We ran r2SCAN+rVV10 on TiRhGa (space group P63/mmc) and found that its volume of the unit cell (6 atoms) is 86.40 Å³. When C (space group C2/m, monoclinic) is calculated with PET-OMAD-S (machine-learned potential), the volume of the unit cell is 72.57 Å³, the number of atoms in the cell is 12 and the volume per atom is 6.048 Å³. When CaPS3 (space group C2/m, monoclinic) is calculated with r2SCAN+D3(BJ), the volume of the unit cell (20 atoms) is 481.0 Å³. When Mg4CuZn (space group I422, tetragonal) is calculated with HSE12, the volume of the unit cell (Z = 2) is 228.9 Å³. When Zr3Ni2Ga4 (space group C2/m, monoclinic) is calculated with r²SCAN, the volume of the unit cell is 298.6 Å³ and the number of formula units Z is 2. We ran r2SCANh on BaCa7Nb16O32 (space group Cm, monoclinic) and found that its volume of the unit cell is 1426 Å³, its number of formula units Z is 2 and its volume per atom is 12.73 Å³. When AcOs2B2 (space group Fddd) is calculated with r²SCAN, the volume of the unit cell is 638.4 Å³ and the number of atoms in the cell is 40. We ran GGA-PBEsol on CoPt3Ti3Al (space group C222, orthorhombic) and found that its volume of the unit cell is 232.1 Å³ and its number of formula units Z is 2. When CrS (space group C2/c, monoclinic) is calculated with r²SCAN, the volume of the unit cell is 133.7 Å³ and the number of atoms in the cell is 8. When alpha-Ti (space group P6_3/mmc, hexagonal) is calculated with optPBE-vdW, the volume of the unit cell is 34.62 Å³ and the number of atoms in the cell is 2. When LiNb2S4 (space group R-3m, rhombohedral) is calculated with optB86b-vdW, the volume of the unit cell (hexagonal axes, Z = 3) is 363.9 Å³. When Rb3OsO4 (space group I4/mmm, tetragonal) is calculated with GGA-PBEsol, the volume of the unit cell (Z = 2) is 315.1 Å³ and the volume per atom is 19.70 Å³. We ran r2SCAN+rVV10 on CaSc2O4 (space group Pnma, orthorhombic) and found that its volume of the unit cell is 325.4 Å³ and its number of atoms in the cell is 28. We ran HSE06 on Ta2GaAl (space group C2, monoclinic) and found that its volume of the unit cell is 131.3 Å³ and its number of atoms in the cell is 8. When FeSb2O6 (space group P312, trigonal) is calculated with MACE-MPA-0 (machine-learned potential), the volume of the unit cell (9 atoms) is 106.7 Å³. We ran GGA-PBEsol on Hf3Zn2CoGa3 (space group P-6, hexagonal) and found that its volume of the unit cell (9 atoms) is 143.5 Å³ and its volume per atom is 15.94 Å³. When SrPt2As2 (space group P2_1/c, monoclinic) is calculated with r²SCAN, the volume of the unit cell (20 atoms) is 400.4 Å³. We ran PET-OMat-S (machine-learned potential) on Zr2NbN3 (space group Cmmm) and found that its volume of the unit cell (24 atoms) is 282.8 Å³. When Ti5Rh6Au (space group Immm, orthorhombic) is calculated with r²SCAN, the volume of the unit cell is 355.9 Å³ and the number of atoms in the cell is 24. We ran MACE-MPA-0 (machine-learned potential) on Sr2Bi2O2Se3 (space group C2/m, monoclinic) and found that its volume of the unit cell is 459.0 Å³ and its number of atoms in the cell is 18. When LiAuCu (space group Imma) is calculated with GGA-PBEsol, the volume of the unit cell (12 atoms) is 188.5 Å³. When Cs2KLiBr4 (space group P2_12_12, orthorhombic) is calculated with r2SCAN+rVV10, the volume of the unit cell (16 atoms) is 568.5 Å³. We ran PBE+D4+SOC on In2GaAlSe3S3 (space group P1, triclinic) and found that its volume of the unit cell is 214.7 Å³ and its number of atoms in the cell is 10. We ran r2SCAN+D3 on K3GdF6 (space group P2_1/c, monoclinic) and found that its volume of the unit cell (20 atoms) is 370.6 Å³. We ran r2SCAN+rVV10 on BiAl3Te6 (space group P6_3/mcm, hexagonal) and found that its volume of the unit cell (20 atoms) is 613.2 Å³. When Ce2TiO6 (space group P-3m1) is calculated with GGA-PBEsol, the volume of the unit cell (9 atoms) is 106.4 Å³. When AlN is calculated with BLYP, the volume of the unit cell (Z = 2) is 43.32 Å³. We ran r2SCAN+U on Sm7ScMo6O30 (space group R-3, rhombohedral) and found that its volume of the unit cell (hexagonal axes, 132 atoms) is 1634 Å³. We ran PET-MAD-S 1.6 (machine-learned potential) on orthorhombic Sr2Si and found that its volume of the unit cell (Z = 4) is 400.2 Å³. We ran GGA-PBE on PtNi3GeSi3 (space group Pm, monoclinic) and found that its volume of the unit cell (8 atoms) is 108.3 Å³. When pyrite-type FeTe2 is calculated with LDA, the volume of the unit cell (12 atoms) is 237.5 Å³ and the volume per atom is 19.79 Å³. When W3MoS2Se6 (space group Pm) is calculated with PBE+D3(BJ), the volume of the unit cell is 231.1 Å³ and the number of atoms in the cell is 12.